Computed values

Q: What does r2SCAN+rVV10 give for CsTlZnBr4 (P2_1/m)?
A: The hull distance is 0.0 meV atom⁻¹, the crystal binding energy relative to isolated atoms is 2.88 eV atom⁻¹, the ρ_calc is 5.07 g/cm³ and the formation energy per atom including spin-orbit coupling is -1.319 eV atom⁻¹.

Task: estimate the r2SCAN meta-GGA result for Sr4Bi6O19 (I23).
Answer: hull distance 66 meV atom⁻¹, crystal binding energy relative to isolated atoms 4.17 eV atom⁻¹, ρ_calc 6.91 g/cm³ and formation energy per atom including spin-orbit coupling -1.490 eV atom⁻¹